Calculations on thortveitite-type magnesium pyroarsenate with DFT (r2SCAN) yield a mean Bader basin volume V_Bader of Mg of 5.0 Å³, a mean Bader basin volume V_Bader of As of 7.0 Å³ and a mean Bader basin volume V_Bader of O of 15.2 Å³. Calculations on RbB2PO6 (Pna2_1) with DFT (r2SCAN) yield a volume of 13.3 A^3/atom. With DFT (r2SCAN), we obtain for Zr3MnN (Cmcm) a C11 of 261 GPa, a C12 of 77.1 GPa, a C13 of 61.7 GPa, a C22 of 191 GPa, a C23 of 76.5 GPa and a C33 of 204 GPa. Calculations on YBiTe3 (R3m) with r2SCAN+rVV10 yield a per-atom electron population of the occupied Te(5p) states of 4.5 and a band center ε_5p − E_VBM of occupied Te states of -2.10 eV. Calculations on Ca11AlP9 (Iba2) with DFT (r2SCAN) yield a principal component of the electric field gradient at the aluminum site of -0.88 ×10²¹ V/m², an aluminum electric field gradient (EFG) asymmetry parameter of 0.65, an absolute value of the nuclear quadrupole coupling constant of aluminum of 3.12 MHz and a highest pure quadrupole resonance frequency of aluminum of 0.875 MHz. With r2SCAN+rVV10, we obtain for CsBiCdCl6 (P312) a mean Bader basin volume V_Bader of Cs of 39.5 Å³, a mean Bader basin volume V_Bader of Bi of 20.4 Å³, a mean Bader basin volume V_Bader of Cd of 15.9 Å³ and a mean Bader basin volume V_Bader of Cl of 34.3 Å³. With r2SCAN + spin-orbit coupling, we obtain for ZrNI (R-3m) (remark: The undoped crystal's own electrons and holes change the coefficient by 10 μV/K or more up to 10¹⁸ per cm³ at 600 K and up to 10¹⁹ at 900 K, and the second set's often at heavier doping and lower temperature too. Those values hang on the gap, and on giving electrons and holes the same relaxation time. r2SCAN usually makes a gap too narrow. HSE06 gives these bands a gap of 1.07 eV) a Seebeck tensor component S_aa at 300 K without doping of 149 uV/K, a Seebeck tensor component S_aa at 600 K without doping of 38 uV/K, a Seebeck tensor component S_aa at 900 K without doping of 6 uV/K, a Seebeck coefficient along c at zero doping and T = 300 K of 959 uV/K, a Seebeck coefficient along c at zero doping and T = 600 K of 496 uV/K and a Seebeck coefficient along c at zero doping and T = 900 K of 347 uV/K. In experiments on KBO2 (R-3c), a = 12.76, c = 7.34 Å (X-ray diffraction). With vdW-DF-cx, we obtain for potassium metaborate (R-3c) a length of lattice vector a of 12.816 Å and a unit cell dimension c of 7.184 Å. With DFT (r2SCAN), we obtain for Fe5Te4 (P4mm) a largest site-resolved magnetic moment of 2.99 μ_B, a magnetic polarization J of 0.00 T, an absolute spin polarisation at the Fermi level of 0.00 % and an energetic preference for ferromagnetism over the lowest-lying alternative ordering of -76 meV per magnetic atom. Calculations on Na2SrI4 (C2/m) with PET-OMat-S+D3(BJ) (machine-learned potential) yield a lowest zone-center optical phonon frequency (negative if imaginary) of 29.46 cm⁻¹. Calculations on Hf3Ni3Ge2Si (P-62m) (+3.6% biaxial strain in the (10-10) plane) with SevenNet-0 (machine-learned potential) yield a volume of 15.5 A^3/atom. With DFT (r2SCAN), we obtain for Hf2Co12B7 (P-6) a net spin moment of 0.00 μ_B/atom. With r2SCAN+rVV10, we obtain for Si substituting for Li in ferroelectric LiNbO3 (R3c) (25% Si) a total magnetization of the cell of 3 μ_B and a largest local magnetic moment (spin contribution) of 0.733 μ_B. With PBE0@PBE, we obtain for SnMg2F6 (P-62m) (+0.5% [0001] uniaxial strain) a calculated minimum vertical band gap of 6.218 eV. Calculations on a neutral Co vacancy in CoTeBr (Cm) (36-atom cell) with evGW0@r2SCAN yield a calculated largest energy gap near the Fermi level of 0.750 eV and a calculated energy gap between occupied and unoccupied states of 0.750 eV. With r2SCAN + spin-orbit coupling, we obtain for electron carriers in Ca2TeO5 (C2/c) a Seebeck coefficient S at T = 600 K and doping concentration 1e+18 cm⁻³ of -511 uV/K, a Seebeck coefficient S at T = 600 K and doping concentration 1e+19 cm⁻³ of -315 uV/K, a Seebeck coefficient S at T = 600 K and doping concentration 1e+20 cm⁻³ of -139 uV/K and a Seebeck coefficient S at T = 600 K and doping concentration 1e+21 cm⁻³ of -40 uV/K.